Computed values

Ce₂FeO₄ in I4/mmm / r2SCAN (remark: doubtful) / formation energy -2.89 eV/atom
Ti₂NiRu in P4/mmm / r2SCAN / field gradient Vzz (Ti) 0.52 ×10²¹ V/m² / field gradient's asymmetry (Ti) 0.00 / quadrupole coupling size (Ti) 3.13 MHz / highest NQR line (Ti) 0.670 MHz / field gradient Vzz (Ni) 1.54 ×10²¹ V/m² / field gradient's asymmetry (Ni) 0.00